Computed values

rhombohedral RbLiB2Br8 (space group #148) by r²SCAN+rVV10 => hole mass (in the ab plane) 5.4 m_e, hole mass (along c) 3.6 m_e